First-principles data

With r2SCAN+U, we obtain for Ti2VO4 in Cmmm an average linear thermal expansion coefficient at room temperature from r2SCAN+U in the full quasi-harmonic approximation of 7.7 ppm/°C and a fraction of the positive contribution to thermal expansion canceled by modes with negative Grüneisen parameters at room temperature (r2SCAN+U) of 2 %.